First-principles data

compound & space group & system & method & remark & result & lab value \\
\hline
Hf3Sn & Pm-3m & - & PBEsol & - & DOS near E$_{F}$ (about ±0.2 eV) 0.997 states/eV per atom; average v$_{F}$ 3.146 10⁵ m/s; VRH shear modulus G 52.21 GPa; VRH Young's modulus 136.8 GPa; stiffness matrix element C11 152.6 GPa; stiffness matrix element C12 103.6 GPa & - \\
monofluorosilane (SiH$_{3}$F) & P2$_{1}$/c & +0.75% shear strain between [001] and [010] & r²SCAN+D4 & - & effective mass of electrons 0.90 m_0 & - \\
Mg3Te2Se & Cc & interstitial Se, in the growth that favours it most & r²SCAN+rVV10 with HSE06 band edges & - & energy of formation for net charge +2 with the electron chemical potential at the VBM 1.41 eV; energy of formation for net charge +1 with the electron chemical potential at the VBM 1.45 eV; energy of formation for net charge 0 with the electron chemical potential at the VBM 2.00 eV; energy of formation for net charge -1 with the electron chemical potential at the VBM 4.47 eV; energy of formation for net charge -2 with the electron chemical potential at the VBM 6.72 eV & - \\
GeAsP & C2 & - & r²SCAN and r²SCAN+rVV10 & signs depend on the cell's orientation & linear EO (Pockels) coefficient r$_{41}$ -0.79 pm/V; linear EO (Pockels) coefficient r$_{22}$ -0.11 pm/V & - \\
spinel Dy$_{2}$MgS$_{4}$ & - & - & HSE06 & 4f levels left out & computed bandgap energy 2.7 eV & Dy2MgS4 (monoclinic): band gap = 2.38 eV (single crystal) \\
AuMn$_{3}$N & P$\bar{4}$m2 & (110) in-plane biaxial strain of +1.5% & r²SCAN & - & lattice parameter a 4.082 Å; unit cell dimension c 4.025 Å; ρ$_{calc}$ 9.307 g/cc; average nearest-neighbor distance ⟨d$_{NN}$⟩ 2.187 Å; shortest Au nearest-neighbour distance 2.827 Å; longest Au–X distance (X = first-shell neighbor) 2.924 Å & - \\
Mg2GeSiN4 & Pmn21 & - & r²SCAN & - & largest phonon frequency in the Brillouin zone 959 cm⁻¹; zone-center wavenumber ν$_{LO}$ of the highest longitudinal mode 959 cm⁻¹; average phonon frequency 488 cm⁻¹; Debye temperature Θ$_{D}$ based on the mean phonon frequency ⟨ω⟩ 936 K; widest gap in the phonon density of states 0 cm⁻¹; phonon zero-point energy E$_{ZP}$ 90.7 meV atom⁻¹ & - \\
Cu2HgSnTe2S2 & I-42m & random alloy & r²SCAN+rVV10 & - & V/N 25 Å^3/atom & - \\
Sr$_{3}$Sc$_{2}$O$_{5}$Te & P4/mmm & - & MACE-MPA-0 (machine-learned potential) & - & lowest optical-branch frequency at the BZ center (negative for an imaginary mode) -68.08 cm⁻¹ & - \\
BiPtTe & P213 & - & r²SCAN & - & heat of formation -0.4 eV atom⁻¹ & - \\
Co$_{2}$PtSe$_{4}$ & Fd$\bar{3}$m & - & r²SCAN & - & Co 3d projected DOS at the Fermi level (states/eV per Co atom) 0.51; Pt 5d projected DOS at the Fermi level (states/eV per Pt atom) 0.52; Se 4p projected DOS at the Fermi level (states/eV per Se atom) 0.31 & - \\
ordered Ba$_{0.75}$Ca$_{0.25}$Te & Cmmm & - & PBEsol & - & heat of formation -1.7 eV atom⁻¹ & - \\
ordered Sn$_{0.25}$Si$_{0.75}$ & P3m1 & at 2 GPa & GFN1-xTB (tight binding) & - & V/N 24 Å^3/atom & - \\
AuCr$_{2}$Te$_{4}$ & Fd$\bar{3}$m & - & r²SCAN+rVV10 & - & volume magnetization μ$_{0M}$ 0.36 T; DOS spin polarization at E$_{F}$ 25 % & - \\
Ba$_{3}$Sr$_{2}$CaTe$_{6}$ & C2/m & - & r²SCAN+rVV10 & - & V/N 39 Å^3/atom & - \\
Ta$_{2}$Ru$_{3}$In & P4/mmm & - & r²SCAN & - & fractional change in magnetic moment per fractional change in volume 3.61; inverse volume compressibility 224 GPa & - \\
Ba$_{8}$Mg & I4/mmm & (101) face, 9.0 Å film & HSE06 & doubtful: it includes the strain energy of another functional's geometry & surface energy γ 0.3 J m⁻² & - \\
Zr$_{2}$Pd$_{4}$Al$_{3}$ & C2/m & - & r²SCAN & - & interband ε$_{2}$ at 3 eV 13; interband ε$_{2}$ at 5 eV 11 & - \\
TaFeAl & Imma & - & r²SCAN & - & magnetic moment per atom 0.0 μ_B/atom & - \\
α-cristobalite silicon(IV) oxide & - & vanadium substitutional on Si, 1 in 8 & r²SCAN & - & net magnetic moment of the simulation cell (spin only) 1 Bohr magnetons; maximum atom-resolved spin moment 0.803 Bohr magnetons & - \\
Y$_{2}$RuIrIn & Imm2 & - & PBEsol with spin–orbit coupling & - & superconducting gap parameter Δ 0.074 meV; superconducting London penetration depth 81 nm; coherence length 690 nm; γ (with electron-phonon mass enhancement) 9.5 mJ/(K² mol of formula units); spin-summed density of states at the Fermi energy 0.56 per eV per atom; plasma energy ħω_p 2.9 eV & - \\
Ti$_{2}$GeC MAX phase & P6$_{3}$/mmc & (10$\bar{1}$1) face, outermost layer Ti, subsurface C & r²SCAN & - & vacuum work function 3.3 eV & - \\
Ca$_{2}$OF$_{2}$ & P$\bar{3}$m1 & - & PBEsol & - & VRH shear modulus G 42.50 GPa; VRH Young's modulus 110.4 GPa; stiffness matrix element C11 156.6 GPa; stiffness matrix element C12 80.11 GPa; stiffness matrix element C13 64.73 GPa & - \\
YCu$_{2}$Ga$_{2}$ & P4/nmm & - & SevenNet-0 (machine-learned potential) & - & B$_{0}$ 95 GPa & - \\